Simulation summary

When La2RuZn (P21/m) is calculated with r²SCAN, the absorption cross section per particle volume (C<sub>abs</sub>/V) for a small sphere immersed in water, 400 to 700 nm is 13 μm²/μm³ and the absorption cross section per particle volume (C<sub>abs</sub>/V) for a small sphere immersed in water, 700 to 1350 nm is 4.7 μm²/μm³.
When orthorhombic YZn<sub>3</sub>Ga<sub>2</sub> (Immm) is calculated with r²SCAN, the absorption cross section per particle volume (C<sub>abs</sub>/V) for a small sphere immersed in water, 400 to 700 nm is 9.3 μm²/μm³ and the absorption cross section per particle volume (C<sub>abs</sub>/V) for a small sphere immersed in water, 700 to 1350 nm is 3.1 μm²/μm³.
When tetragonal Pt<sub>4</sub>Zn<sub>3</sub>In (I4/mmm) is calculated with r²SCAN, the absorption cross section per particle volume (C<sub>abs</sub>/V) for a small sphere immersed in water, 400 to 700 nm is 20 μm²/μm³ and the absorption cross section per particle volume (C<sub>abs</sub>/V) for a small sphere immersed in water, 700 to 1350 nm is 5.8 μm²/μm³.
We ran r²SCAN on orthorhombic Ta<sub>4</sub>Ga<sub>2</sub>C (Pbam) and found that its absorption cross section per particle volume (C<sub>abs</sub>/V) for a small sphere immersed in water, 400 to 700 nm is 12 μm²/μm³ and its absorption cross section per particle volume (C<sub>abs</sub>/V) for a small sphere immersed in water, 700 to 1350 nm is 5.1 μm²/μm³.